Calculated properties

formula, space group, system, method, azimuthally averaged tensile surface stress [N/m]
La2TiVO6, P21/c, "(10-1) surface, ending in O over O and O", r²SCAN+U, 1.3
BaY2NiO5, Immm, "(011) surface, ending in half a plane of Ba over O", r²SCAN+U, 1.5
(100) Fe₂O₉Sr₃W surface, "C2/m, #12", "outermost layer O, subsurface O", r²SCAN+U, 1.0
(100) NaCl-type BiNd surface, -, "outermost layer BiNd, subsurface BiNd", r²SCAN+rVV10, 0.9